Ni2Ga2Sn (P-3m1) by PET-OMat-S (machine-learned potential) -> volume of the unit cell (Z = 1) 78.74 Å³
PtCo3Si4 (R3, #146) by PET-OMat-S (machine-learned potential) -> volume of the unit cell (hexagonal axes, Z = 3) 283.4 Å³
ordered Cd0.2Hg0.6Zn0.2Te (R3m, #160) by DFT (PBEsol) -> volume of the unit cell (hexagonal axes) 995.4 Å³, number of atoms in the cell 30
HfNbCSi (P4/mmm, #123) by r2SCAN meta-GGA -> volume of the unit cell 59.70 Å³, number of atoms in the cell 4
InSn (P63/mmc, #194) by MACE-MPA-0 (machine-learned potential) (remark: doubtful: it relaxed to a cell whose proportions differ from the given one's by over 8%) -> volume of the unit cell (Z = 2) 118.8 Å³, volume per atom 29.70 Å³
PbVO3(OH) (Pc, #7) by r²SCAN+rVV10 -> volume of the unit cell 196.1 Å³, number of formula units Z 2
Ga4Se3S (P-6m2, #187) by PET-MAD-S 1.6+D3(BJ) (machine-learned potential) -> volume of the unit cell 377.1 Å³, number of formula units Z 2, volume per atom 23.57 Å³
Ir4Ge3B (Pm, #6) by r2SCAN meta-GGA -> volume of the unit cell 114.5 Å³, number of atoms in the cell 8
V2O5 (C2/m, #12) by r²SCAN+D3(BJ)-ATM -> volume of the unit cell (14 atoms) 165.2 Å³
HfAuIn (P4/nmm, #129) by DFT (PBEsol) -> volume of the unit cell 123.5 Å³, number of formula units Z 2, volume per atom 20.59 Å³
Cd4Sn3Pb (I-42m, #121) by MACE-MPA-0 (machine-learned potential) -> volume of the unit cell 443.3 Å³, number of atoms in the cell 16
BaSrGdBiO6 (P-1) by r2SCAN meta-GGA -> volume of the unit cell 313.8 Å³, number of formula units Z 2, volume per atom 15.69 Å³
SrBiF6 (R-3m, #166) by r²SCAN+rVV10 -> volume of the unit cell (hexagonal axes) 352.3 Å³, number of atoms in the cell 24, volume per atom 14.68 Å³
RaSr2O3 (P-3m1, #164) by r2SCAN meta-GGA -> volume of the unit cell 114.8 Å³, number of formula units Z 1
KBr (P42/mnm, #136) by DFT (PBEsol) -> volume of the unit cell 404.4 Å³, number of atoms in the cell 8, volume per atom 50.55 Å³
InGa3As2Sb2 (Amm2, #38) by SG4 -> volume of the unit cell 429.7 Å³, number of formula units Z 2
MgZn3Se4 (P-43m) by r2SCAN meta-GGA -> volume of the unit cell 188.9 Å³, number of formula units Z 1, volume per atom 23.61 Å³
alpha-BeCl2 (Ibam) by r²SCAN+D3(BJ) -> volume of the unit cell 259.1 Å³, number of formula units Z 4
SiGe3N4O2 (P1) by DFT (PBE) -> volume of the unit cell 137.0 Å³, number of formula units Z 1
Zn5Se2Te3 (R3m, #160) by Stillinger-Weber (force field) -> volume of the unit cell (hexagonal axes) 782.6 Å³, number of formula units Z 3
MgTaRh2 (Fm-3m, #225) by BLYP -> volume of the unit cell (Z = 4) 259.2 Å³
La2HgO4 (C2/m, #12) by r2SCAN meta-GGA -> volume of the unit cell (28 atoms) 495.3 Å³
Hf6Zn4CdSi (Cmmm, #65) by r2SCAN meta-GGA -> volume of the unit cell (Z = 2) 433.7 Å³
rock-salt ScSb by PET-OMAD-S (machine-learned potential) -> volume of the unit cell (8 atoms) 195.4 Å³
Pb2AlNbO6 (Fm-3m, #225) by DFT-LDA -> volume of the unit cell 464.9 Å³, number of atoms in the cell 40, volume per atom 11.62 Å³
AuBiF4 (I41/amd, #141) by r2SCAN meta-GGA -> volume of the unit cell (24 atoms) 372.8 Å³, volume per atom 15.53 Å³
KRbAuBr3I (Pm) by SevenNet-l3i5 (machine-learned potential) -> volume of the unit cell 290.6 Å³, number of atoms in the cell 7
Mg3ZnAl (C2/m, #12) by r2SCAN meta-GGA -> volume of the unit cell (Z = 4) 398.2 Å³
alpha-Ti (P63/mmc, #194) by RPBE -> volume of the unit cell 35.76 Å³, number of atoms in the cell 2, volume per atom 17.88 Å³
Ca3LaMn2Ge2O12 (P-1, #2) by r2SCAN meta-GGA -> volume of the unit cell (40 atoms) 433.2 Å³
Ti2In (P63/mmc, #194) by r²SCAN+D3(BJ) -> volume of the unit cell 108.2 Å³, number of atoms in the cell 6, volume per atom 18.03 Å³
Mg2WO5 (C2/c, #15) by r2SCAN meta-GGA -> volume of the unit cell (32 atoms) 351.4 Å³, volume per atom 10.98 Å³